First-principles data

ZnS (P3m1) by PET-OMat-S (machine-learned potential) -> unit-cell volume 646.6 Å³, number of formula units Z 16, volume per atom 20.21 Å³
α-Ga2O3 (R-3c) by PET-MAD-S 1.6+D3(BJ) (machine-learned potential) -> unit-cell volume (hexagonal axes, Z = 6) 287.5 Å³, volume per atom 9.585 Å³
Pt$_5$Cu (Cmmm) by SevenNet-l3i5 (machine-learned potential) -> unit-cell volume (Z = 2) 181.6 Å³
RbScPo2 (R-3m) by DFT (r2SCAN) -> unit-cell volume (hexagonal axes) 443.6 Å³, number of formula units Z 3